Simulation summary

| Compound | Space group | Case | Functional | Result | experiment |
|---|---|---|---|---|---|
| rock salt ZrS | - | - | r2SCAN | density 5.75 g/cm³; states at Fermi level 0.663 per eV per atom | - |
| monoclinic CaSr3N2I2 | No. 8 | - | r2SCAN | density 4.67 g/cm³; energy above competing phases 10 meV/atom; cohesive energy 3.76 eV/atom | - |
| TbPtZn | Pnma | - | PBE | density 11.67 g/cm³; energy above competing phases -65 meV/atom; states at Fermi level 0.56 per eV per atom | - |
| orthorhombic GaCsSi2O6 | No. 20 | - | r2SCAN | density 3.53 g/cm³; energy above competing phases 28 meV/atom; cohesive energy 5.69 eV/atom | - |
| orthorhombic Ga2Ru | No. 70 | - | r2SCAN | density 9.51 g/cm³; energy above competing phases -64 meV/atom; cohesive energy 4.42 eV/atom | - |
| rhombohedral FeSbSe3 | No. 160 | - | r²SCAN+rVV10 | density 5.37 g/cm³; energy above competing phases 74 meV/atom; cohesive energy 3.41 eV/atom | - |
| rhombohedral Lu6O7S2 | No. 148 | - | r2SCAN | density 9.33 g/cm³; cohesive energy 6.96 eV/atom | - |
| cubic Cr4BeLiO8 | No. 216 | - | r²SCAN+U | density 4.48 g/cm³; energy above competing phases 64 meV/atom; states at Fermi level 0.14 per eV per atom | - |
| BeI2 | I-42d | - | r²SCAN+rVV10 | density 4.54 g/cm³; energy above competing phases 6 meV/atom; cohesive energy 2.91 eV/atom | BeI2 (phase not stated): density 4.325 g/cm³, cohesive energy 179.9 kcal/mol |
| hexagonal RhAcSb | No. 187 | NSP calculation | r2SCAN | density 9.25 g/cm³; cohesive energy 4.87 eV/atom; states at Fermi level 0.72 per eV per atom | - |
| BeCN2 | Fdd2 | - | r2SCAN | density 2.13 g/cm³; cohesive energy 5.72 eV/atom | - |
| tetragonal RhCaBN | No. 129 | - | r2SCAN | density 5.37 g/cm³; energy above competing phases 14 meV/atom; cohesive energy 5.63 eV/atom; states at Fermi level 0.24 per eV per atom | - |
| rhombohedral ZrCu2Br6 | No. 148 | - | vdW-DF-cx | density 4.84 g/cm³; energy above competing phases 41 meV/atom | - |
| cubic NbThN3 | No. 221 | - | r2SCAN | density 9.20 g/cm³; cohesive energy 6.69 eV/atom | - |
| rhombohedral TaNaN2 | No. 166 | - | r2SCAN | density 8.10 g/cm³; cohesive energy 5.77 eV/atom | - |
| monoclinic ZnCd5Ca2Ba | No. 12 | - | r2SCAN | density 5.74 g/cm³; energy above competing phases 29 meV/atom; cohesive energy 1.78 eV/atom; states at Fermi level 0.56 per eV per atom | - |